DFT results

orthorhombic Hf₃ZnO in Cmcm
functional: r²SCAN+rVV10, harmonic
ratio of the lowest phonon gap's upper edge to its lower (1 if there is no gap) by r2SCAN: 1.06
zero-point energy by r2SCAN: 35.3 meV per atom
vibrational entropy at 298 K by r2SCAN: 162.5 J/(mol K)

monoclinic LiBe₄N₃ in P2₁
functional: r²SCAN, harmonic
ratio of the lowest phonon gap's upper edge to its lower (1 if there is no gap) by r2SCAN: 1
zero-point energy by r2SCAN: 110.8 meV per atom
vibrational entropy at 298 K by r2SCAN: 66.4 J/(mol K)

NaAu5 in P6/mmm
functional: r²SCAN, harmonic
ratio of the lowest phonon gap's upper edge to its lower (1 if there is no gap) by r2SCAN: 1
zero-point energy by r2SCAN: 17.1 meV per atom
vibrational entropy at 298 K by r2SCAN: 292.8 J/(mol K)

low cristobalite (silica) (SiO2)
functional: r²SCAN, harmonic
ratio of the lowest phonon gap's upper edge to its lower (1 if there is no gap) by r2SCAN: 1.02
zero-point energy by r2SCAN: 105.2 meV per atom
vibrational entropy at 298 K by r2SCAN: 43.2 J/(mol K)
lab value: standard entropy = 10.19 cal/(mol K) (β-cristobalite, 298 K, low-temperature form, below 523 K)

NaCl in P63/mmc
functional: r²SCAN, harmonic
ratio of the lowest phonon gap's upper edge to its lower (1 if there is no gap) by r2SCAN: 1
zero-point energy by r2SCAN: 27.4 meV per atom
vibrational entropy at 298 K by r2SCAN: 72.8 J/(mol K)
lab value: NaCl (Fm-3m): standard entropy = 72.13 J/(mol K) (298.15 K)

tetragonal Pt₂Sn in I4/mmm
functional: r²SCAN, harmonic
ratio of the lowest phonon gap's upper edge to its lower (1 if there is no gap) by r2SCAN: 1.08
zero-point energy by r2SCAN: 22.6 meV per atom
vibrational entropy at 298 K by r2SCAN: 124.2 J/(mol K)

AgSbO3 in F-43m
functional: r²SCAN, harmonic
ratio of the lowest phonon gap's upper edge to its lower (1 if there is no gap) by r2SCAN: 1.24
zero-point energy by r2SCAN: 61.5 meV per atom
vibrational entropy at 298 K by r2SCAN: 124.0 J/(mol K)

cubic lanthanum zirconate (La2Zr2O7) in Fd3̄m
functional: r²SCAN, harmonic
ratio of the lowest phonon gap's upper edge to its lower (1 if there is no gap) by r2SCAN: 1.17
zero-point energy by r2SCAN: 57.6 meV per atom
vibrational entropy at 298 K by r2SCAN: 246 J/(mol K)